formula  symmetry  system  method  result
orthorhombic Sc2Pt4GeSi  Amm2  -  DFT (r2SCAN)  average imaginary part of the interband relative permittivity (800–2500 nm) 13
ML MoTe2/VSe2 interface  -  -  r²SCAN+rVV10  unrelaxed work of adhesion 0.312 J/m2; interlayer distance 3.57 Å; work function Φ of the contact 5.19 eV; ΔE_vac on adding the sheet -0.300 eV
monoclinic BiTeSe  C2/m  keeping the SbTeSe lattice  PBEsol+D3(BJ)  DOS near EF (about ±0.2 eV) 0.502 states/eV per atom
orthorhombic Ba2Sn3Sb6  Pnma  -  r²SCAN+rVV10  energy above the convex hull 0.0 meV/atom; atomization energy per atom 3.40 eV per atom; mass density 6.11 g/cm3; heat of formation with spin-orbit effects included -0.525 eV per atom
monoclinic C13H17BrN2O  P21  -  r²SCAN+rVV10 shifted to the HSE06 gap  direct absorption onset at α = 1 μm⁻¹ 4.79 eV; calculated absorption onset relative to the band gap 0.02 eV; direct absorption onset at α = 10 μm⁻¹ 4.94 eV; absorption coefficient at 589 nm from direct transitions 0.00 per μm; ideal solar cell efficiency η (thickness L = 0.5 μm, direct absorption) 0.0 %
Th7Co4Si9  P-6  -  DFT (r2SCAN)  incompressibility 105 GPa
orthorhombic Cs2RbAlAs2  Ibam  -  r²SCAN+rVV10  electron effective mass 0.22 m₀
orthorhombic LaCuO3  Ama2  -  DFT (r2SCAN)  elastic stiffness C44 59.5 GPa; elastic stiffness C55 36.9 GPa; elastic stiffness C66 58.1 GPa
tetragonal Ni2CuAuN  P4/mmm  -  DFT (r2SCAN)  density of states at the Fermi level 0.49 per eV per atom
C16H18BrNO4  P21  -  r²SCAN+rVV10  nitrogen electric field gradient (Vzz) -2.77 ×10²¹ V/m²; asymmetry parameter η of the N EFG tensor 0.09; absolute value of eQV_zz/h at the nitrogen nucleus 1.37 MHz; maximum nitrogen nuclear quadrupole resonance (NQR) frequency 1.06 MHz; bromine electric field gradient (Vzz) 72.0 ×10²¹ V/m²; asymmetry parameter η of the Br EFG tensor 0.08
LaAuZn  P-6m2  -  DFT (r2SCAN)  mean atomic volume 23.4 Å³/atom
hexagonal Ga4Se3S  P63mc  -  r²SCAN with spin–orbit coupling  intrinsic a-axis thermopower at 900 K -643 μV K⁻¹